{"compound": "CuLaPdSn2", "space_group": "P21/m", "system": "(010) surface plane, 8.9 Å film", "method": "mBEEF", "mean density of states in a window of roughly ±0.2 eV centred on EF [states/eV per atom]": 0.600}
{"compound": "CsF2", "space_group": "I4/mmm", "method": "r2SCAN+SOC", "mean density of states in a window of roughly ±0.2 eV centred on EF [states/eV per atom]": 0.557, "average Fermi velocity [10⁵ m/s]": 4.179}
{"compound": "ZrSiC2", "space_group": "Pmn21", "method": "r²SCAN", "mean density of states in a window of roughly ±0.2 eV centred on EF [states/eV per atom]": 0.166}
{"compound": "NiPt2Zn", "space_group": "I4/mmm", "system": "(100) surface plane, 3.9 Å film", "method": "TM", "mean density of states in a window of roughly ±0.2 eV centred on EF [states/eV per atom]": 0.952, "spin polarization around the Fermi energy [%]": -47.81, "maximum spin magnetic moment on a single atom [Bohr magnetons]": 0.803}
{"compound": "WMoIrCu", "space_group": "Pmm2", "system": "+1% uniaxial strain along [010]", "method": "PBEsol", "mean density of states in a window of roughly ±0.2 eV centred on EF [states/eV per atom]": 0.674, "average Fermi velocity [10⁵ m/s]": 4.078, "strain energy [meV/atom]": 1.906, "longitudinal stress in uniaxial tension (+) or compression (−) [GPa]": 4.330}
{"compound": "Ag2GeTe4Zn", "space_group": "I-42m", "method": "PBEsol+D3(BJ)", "mean density of states in a window of roughly ±0.2 eV centred on EF [states/eV per atom]": 0.128}
{"compound": "CuPdSr4Zn2", "space_group": "P-6m2", "system": "on the lattice of Ba4PdCuZn2", "method": "HSE03", "mean density of states in a window of roughly ±0.2 eV centred on EF [states/eV per atom]": 0.705}
{"compound": "BaCu2Mg2", "space_group": "I4/mmm", "method": "r2SCAN+SOC", "mean density of states in a window of roughly ±0.2 eV centred on EF [states/eV per atom]": 0.541}
{"compound": "AlCu", "space_group": "P6/mmm", "system": "-2.4% uniaxial strain along [1-100]", "method": "WC", "mean density of states in a window of roughly ±0.2 eV centred on EF [states/eV per atom]": 0.303}
{"compound": "GaPdRh2", "space_group": "I4/mmm", "method": "optB88-vdW", "mean density of states in a window of roughly ±0.2 eV centred on EF [states/eV per atom]": 1.287, "average Fermi velocity [10⁵ m/s]": 2.296}
{"compound": "MgIr2In", "space_group": "Fm-3m", "system": "(110) surface, 8.9 Å film", "method": "r²SCAN", "remark": "doubtful", "mean density of states in a window of roughly ±0.2 eV centred on EF [states/eV per atom]": 0.611}
{"compound": "GaIr3La2Si4", "space_group": "P-4m2", "system": "at 1.5 GPa", "method": "LAK", "mean density of states in a window of roughly ±0.2 eV centred on EF [states/eV per atom]": 0.571}
{"compound": "CaMgAl", "space_group": "Imma", "method": "PBEsol", "mean density of states in a window of roughly ±0.2 eV centred on EF [states/eV per atom]": 0.593, "modulus of rigidity (Hill average) [GPa]": 30.22, "VRH Young's modulus [GPa]": 73.37, "polarization-averaged intraband plasma energy [eV]": 5.219, "orientation-averaged ρλ product [10⁻¹⁶ Ω m²]": 12.58, "Poisson's ratio from the Hill-averaged bulk and shear moduli": 0.214}
{"compound": "GaMgPt", "space_group": "I4mm", "method": "HSEsol", "mean density of states in a window of roughly ±0.2 eV centred on EF [states/eV per atom]": 0.224, "average Fermi velocity [10⁵ m/s]": 10.28}
{"compound": "Cu4RuTa", "space_group": "F-43m", "method": "LAK", "mean density of states in a window of roughly ±0.2 eV centred on EF [states/eV per atom]": 0.571}
{"compound": "Co3InN", "space_group": "Pm-3m", "method": "PBEsol", "mean density of states in a window of roughly ±0.2 eV centred on EF [states/eV per atom]": 0.655, "spin polarization around the Fermi energy [%]": -30.47, "maximum spin magnetic moment on a single atom [Bohr magnetons]": 0.800}